{"formula": "BaCu2(TeO3)2Cl2", "sg": "P21", "xc": "r2SCAN meta-GGA", "elastic constant C11 [GPa]": 93.2, "elastic constant C12 [GPa]": 23.5, "elastic constant C13 [GPa]": 26.0, "elastic constant C22 [GPa]": 53.1, "elastic constant C23 [GPa]": 41.5, "elastic constant C33 [GPa]": 85.0}
{"formula": "CoGeRuO6", "sg": "P-31c", "xc": "r2SCAN+U", "elastic constant C11 [GPa]": 335, "elastic constant C12 [GPa]": 150, "elastic constant C13 [GPa]": 88.3, "elastic constant C33 [GPa]": 190, "elastic constant C44 [GPa]": 70.9, "elastic constant C15 [GPa]": -7.5}
{"formula": "Sc5SbAs4", "sg": "I4/m", "xc": "r2SCAN meta-GGA", "elastic constant C11 [GPa]": 180, "elastic constant C12 [GPa]": 47.6, "elastic constant C13 [GPa]": 33.0, "elastic constant C33 [GPa]": 189, "elastic constant C44 [GPa]": 42.5, "elastic constant C66 [GPa]": 56.6}
{"formula": "RbO2H2F", "sg": "P-421m", "xc": "r2SCAN meta-GGA", "elastic constant C11 [GPa]": 36.4, "elastic constant C12 [GPa]": 24.3, "elastic constant C13 [GPa]": 15.6, "elastic constant C33 [GPa]": 34.4, "elastic constant C44 [GPa]": 8.6, "elastic constant C66 [GPa]": 12.7}